Q: What does r²SCAN give for TmAcW2N6 in C2/c, #15?
A: The rms displacement along one axis (N, 0 K) is 5.6 pm, the rms displacement along one axis (N, 300 K) is 8.3 pm, the rms displacement along one axis (Tm, 0 K) is 3.0 pm, the rms displacement along one axis (Tm, 300 K) is 6.8 pm, the rms displacement along one axis (W, 0 K) is 2.7 pm and the rms displacement along one axis (W, 300 K) is 5.9 pm.